Sc2MoN4 [Pmma] by PET-MAD, harmonic, on a structure that the potential relaxed and DFT didn't => upper-to-lower edge frequency ratio of the lowest phonon band gap (machine-learning potential, 1 if no gap) 1.01, EZP (ML potential) 73.2 meV/atom, MLIP vibrational entropy S_vib at 298 K 115.5 J/(mol K)
Pd3V4Te16 [C2/m] by r2SCAN+rVV10 => E above hull 86 meV/atom, E_coh 3.52 eV per atom, N(EF) 0.38 per eV per atom, bare electronic specific heat coefficient γ 20.7 mJ/(mol K²), theoretical density 7.10 g cm⁻³, ΔEf with SOC -0.335 eV per atom
Ti2Se5 [P21/m] by PET-MAD, harmonic, on a structure that the potential relaxed and DFT didn't => upper-to-lower edge frequency ratio of the lowest phonon band gap (machine-learning potential, 1 if no gap) 1.02, EZP (ML potential) 29.9 meV/atom, MLIP vibrational entropy S_vib at 298 K 246.4 J/(mol K)
RhPdCuAl [F-43m] by r2SCAN => E above hull 40 meV/atom, E_coh 4.89 eV per atom, N(EF) 0.20 per eV per atom, bare electronic specific heat coefficient γ 1.92 mJ/(mol K²), theoretical density 9.43 g cm⁻³
Pt4InB [C2/c] by r2SCAN => E above hull 78 meV/atom, E_coh 5.56 eV per atom, N(EF) 0.34 per eV per atom, bare electronic specific heat coefficient γ 4.86 mJ/(mol K²), theoretical density 16.6 g cm⁻³, ΔEf with SOC -0.299 eV per atom
Sr3Ni6Sb4As2 [Immm] by r2SCAN => E above hull 25 meV/atom, E_coh 3.90 eV per atom, N(EF) 0.51 per eV per atom, bare electronic specific heat coefficient γ 18.0 mJ/(mol K²), theoretical density 6.93 g cm⁻³, ΔEf with SOC -0.617 eV per atom
BaPtAl3 [I4mm] by r2SCAN => E above hull 98 meV/atom, E_coh 4.35 eV per atom, N(EF) 0.48 per eV per atom, bare electronic specific heat coefficient γ 5.65 mJ/(mol K²), theoretical density 6.18 g cm⁻³, ΔEf with SOC -0.645 eV per atom
Tb2Ti3Ge4 [Pnma] by r2SCAN => E above hull 0.0 meV/atom, N(EF) 0.48 per eV per atom, bare electronic specific heat coefficient γ 10.17 mJ/(mol K²), theoretical density 7.36 g cm⁻³, total mag. moment w/o 4f contribution 2.4 μB per formula unit
melt-quenched amorphous Se-Sb-Ge (39 at.% Sb and 5 at.% Ge, balance Se) by r2SCAN+rVV10 (remark: a learned potential made the glass) => phonon entropy at 300 K 5.36 k_B per atom, zero-point energy 22.4 meV/atom
CaSc3Ag4 [P4/mmm] by r2SCAN => E above hull 37 meV/atom, E_coh 3.44 eV per atom, N(EF) 0.73 per eV per atom, bare electronic specific heat coefficient γ 13.76 mJ/(mol K²), theoretical density 6.01 g cm⁻³
Pd3PtZn4 [Pmmm] by r2SCAN => E above hull 15 meV/atom, E_coh 3.58 eV per atom, N(EF) 0.28 per eV per atom, bare electronic specific heat coefficient γ 5.28 mJ/(mol K²), theoretical density 11.52 g cm⁻³, ΔEf with SOC -0.585 eV per atom
WFe2Ni [P4/mmm], -1.6% biaxial strain in the (001) plane by PBEsol+DMFT => Sommerfeld constant 17.912 mJ/(mol K²)